| compound | method | result |
|---|---|---|
| NiAs-type RhTe(10-10)/cubic GaAs(110) interface | r2SCAN+rVV10 | shortest distance across 2.49 Å; interface dipole 0.24 eV |
| orthorhombic BaMgF4(010)/SiO2(100) [P41212] interface | r2SCAN+rVV10 | shortest distance across 1.60 Å |
| tetragonal TaAs(101)/hexagonal GaN(10-10) interface, coincidence cell 2 | r2SCAN+rVV10 | shortest distance across 1.99 Å; interface dipole 0.253 eV |
| P63/mmc Sr(0001) on Pm-3m LaAlO3(110) | r2SCAN+rVV10 | shortest distance across 2.45 Å; interface dipole -0.24 eV |
| cubic Cu3TaS4(100)/cubic antiperovskite K3OI(100) interface | r2SCAN+rVV10 | shortest distance across 1.80 Å |
| Im-3m Ta(110) on I4/mcm Ba3TiS5(001) | r2SCAN+rVV10 | shortest distance across 2.49 Å; interface dipole 0.998 eV |
| I-4 Ni3P(101) on P212121 As2O5(110) | r2SCAN+rVV10 | shortest distance across 1.64 Å; interface dipole -0.14 eV |
| tetragonal SnO(001)/pyrochlore La2Sn2O7(100) interface | r2SCAN+rVV10 | shortest distance across 2.07 Å |
| CsCl-type PrMg(111)/rhombohedral La4Ti3O12(0001) interface | r2SCAN+rVV10 | shortest distance across 2.04 Å; interface dipole 1.51 eV |
| cubic LaNi2(100)/monoclinic SrSiO3(11-1) interface | r2SCAN+rVV10 | shortest distance across 2.30 Å; interface dipole -0.02 eV |
| WC-type ZrTe(11-20)/rhombohedral Bi2Te3(0001) interface | r2SCAN+rVV10 | shortest distance across 2.88 Å |
| cubic RuAl(110)/SiO2(100) [P41212] interface | r2SCAN+rVV10 | shortest distance across 1.84 Å |
| hexagonal V2AlC(0001)/α-SrTa2O6(100) interface | r2SCAN+rVV10 | shortest distance across 1.92 Å; interface dipole 1.31 eV |
| P63/mmc Ti2InN(0001) on Fm-3m ZrO2(111) | r2SCAN+rVV10 | shortest distance across 2.01 Å; interface dipole 1.31 eV |
| orthorhombic Zn2SnO4(001) [spinel (100)]/tetragonal GeO2(110) interface | r2SCAN+rVV10 | shortest distance across 1.81 Å |
| orthorhombic Nb2B3(010)/orthorhombic InBr(010) interface | r2SCAN+rVV10 | shortest distance across 2.90 Å; interface dipole 1.21 eV |
| CsCl-type TbMg(111)/monoclinic Ta2O5(100) interface | r2SCAN+rVV10 | shortest distance across 2.22 Å; interface dipole -1.64 eV |
| trigonal TiSe2(0001)/monoclinic CuNbO3(021) interface | r2SCAN+rVV10 | shortest distance across 2.66 Å; interface dipole -0.125 eV |
| cubic InAs(100)/cubic CuI(100) interface, coincidence cell 2 | r2SCAN+rVV10 | shortest distance across 2.31 Å |
| R-3c LaAlO3(01-12) on Pnma Sr2Ge(001), fit 3 | r2SCAN+rVV10 | shortest distance across 2.39 Å |
| tetragonal Sn(100)/tetragonal CdZnTe2(100) [zincblende (110)] interface | r2SCAN+rVV10 | shortest distance across 2.88 Å; interface dipole -0.547 eV |
| cubic LaS(100)/orthorhombic Sb2S3(100) interface | r2SCAN+rVV10 | shortest distance across 2.71 Å; interface dipole -2.49 eV |
| cubic VH2(111)/TiO2(101) [I41/amd] interface | r2SCAN+rVV10 | shortest distance across 1.97 Å; interface dipole -0.613 eV |
| I4/mcm Ir3Si(101) on Pnma YScO3(110) | r2SCAN+rVV10 | shortest distance across 1.72 Å; interface dipole 2.33 eV |